{"compound": "CP₂Si", "space_group": "P2/m", "method": "DFT (PBEsol)", "unit cell volume (Z = 2) [Å³]": 107.7}
{"compound": "Laves phase Fe₃GeU₂", "method": "DFT (r2SCAN)", "unit cell volume [Å³]": 187.7, "number of atoms in the cell": 12}
{"compound": "cadmium indate", "space_group": "P4̄2m", "method": "DFT (r2SCAN)", "unit cell volume (7 atoms) [Å³]": 122.1}
{"compound": "manganese dioxide", "space_group": "P6₃/m", "method": "r2SCAN+U", "unit cell volume (18 atoms) [Å³]": 184.9, "volume per atom [Å³]": 10.27}
{"compound": "AsGaSeSi", "space_group": "P3m1", "method": "SevenNet-l3i5+D3(BJ) (machine-learned potential)", "unit cell volume [Å³]": 92.97, "number of formula units Z": 1}
{"compound": "Co₇Ir", "space_group": "Fm3̄m", "method": "DFT (r2SCAN)", "unit cell volume [Å³]": 368.3, "number of atoms in the cell": 32}
{"compound": "MoTi", "space_group": "Cmmm", "method": "DFT (PBEsol)", "unit cell volume [Å³]": 61.59, "number of formula units Z": 2}
{"compound": "CrN₅VW₃", "space_group": "R3m", "method": "PET-OMat-S (machine-learned potential)", "remark": "not the ground state", "unit cell volume (hexagonal axes, Z = 3) [Å³]": 290.6, "volume per atom [Å³]": 9.688}
{"compound": "Br₄Na₂Pb", "space_group": "C2/m", "method": "PET-MAD-S 1.6 (machine-learned potential)", "unit cell volume (14 atoms) [Å³]": 444.9}
{"compound": "V4AlC2As", "space_group": "P-6m2", "method": "DFT (r2SCAN)", "unit cell volume (Z = 1) [Å³]": 94.72}
{"compound": "Sn4S2SeTe", "space_group": "C2/m", "method": "DFT (PBE)", "unit cell volume [Å³]": 445.3, "number of formula units Z": 2}
{"compound": "lithium hydrogen sulfide", "space_group": "Pmc2₁", "method": "AM05", "unit cell volume [Å³]": 193.6, "number of formula units Z": 4}
{"compound": "Rb2KAsF6", "space_group": "Fm-3m", "method": "DFT (r2SCAN)", "unit cell volume [Å³]": 749.6, "number of formula units Z": 4}
{"compound": "MnFe4", "space_group": "Fmmm", "method": "SevenNet-0 (machine-learned potential)", "unit cell volume (Z = 4) [Å³]": 226.3}
{"compound": "Bi₂Fr₃Na₂Rb", "space_group": "P3m1", "method": "r2SCAN+rVV10", "unit cell volume [Å³]": 380.0, "number of atoms in the cell": 8, "volume per atom [Å³]": 47.50}
{"compound": "BaFe₂KO₆", "space_group": "R3̄m", "method": "r2SCAN+U", "unit cell volume (hexagonal axes) [Å³]": 759.0, "number of formula units Z": 6}
{"compound": "GaMg₆Pd₂", "space_group": "P3̄m1", "method": "TM", "unit cell volume (9 atoms) [Å³]": 159.0}
{"compound": "As₂CsCu₃K₂", "space_group": "R3̄m", "method": "DFT (r2SCAN)", "unit cell volume (hexagonal axes) [Å³]": 623.5, "number of formula units Z": 3}
{"compound": "AlAs₂Ga₃PSb", "space_group": "P1", "method": "DFT (r2SCAN)", "unit cell volume [Å³]": 188.5, "number of formula units Z": 1, "volume per atom [Å³]": 23.56}
{"compound": "Mg₃S₂Se₂Te₂Zn₃", "space_group": "P1", "method": "r2SCAN+D4", "unit cell volume (Z = 1) [Å³]": 299.9}
{"compound": "ZrNi2Si2", "space_group": "I4/mmm", "method": "DFT (r2SCAN)", "unit cell volume (10 atoms) [Å³]": 135.6}
{"compound": "GaAlNAs", "space_group": "P3m1", "method": "PET-OMAD-S (machine-learned potential)", "unit cell volume [Å³]": 66.05, "number of formula units Z": 1}
{"compound": "Cd₂FeNiZn₄", "space_group": "P4/mmm", "method": "DFT (PBEsol)", "unit cell volume (8 atoms) [Å³]": 114.3}
{"compound": "Cr₃NaO₈", "space_group": "C2/m", "method": "r2SCAN+U", "unit cell volume (24 atoms) [Å³]": 314.6}
{"compound": "CaCu₃Zn₂", "space_group": "P6/mmm", "method": "DFT (r2SCAN)", "unit cell volume [Å³]": 93.66, "number of formula units Z": 1, "volume per atom [Å³]": 15.61}
{"compound": "NaFeMo2O8", "space_group": "C2/c", "method": "r2SCAN+U", "unit cell volume (Z = 4) [Å³]": 709.0}
{"compound": "Ti3Pt", "space_group": "Pm-3n", "method": "EAM (force field)", "unit cell volume (Z = 2) [Å³]": 137.4}
{"compound": "β-magnesium arsenide", "space_group": "P3̄m1", "method": "PET-OMAD-S (machine-learned potential)", "unit cell volume [Å³]": 104.9, "number of formula units Z": 1}
{"compound": "Ga2Al2Te5Se", "space_group": "P1", "method": "DFT (r2SCAN)", "unit cell volume [Å³]": 310.1, "number of formula units Z": 1}
{"compound": "F₄MgSn", "space_group": "C2", "method": "r2SCAN+rVV10", "unit cell volume [Å³]": 329.0, "number of formula units Z": 4}
{"compound": "BiKMg₂RbSb", "space_group": "Imm2", "method": "DFT (PBEsol)", "unit cell volume (24 atoms) [Å³]": 798.0}
{"compound": "CuGaSi₂Sr₄", "space_group": "Amm2", "method": "r2SCAN+rVV10", "unit cell volume [Å³]": 459.7, "number of atoms in the cell": 16, "volume per atom [Å³]": 28.73}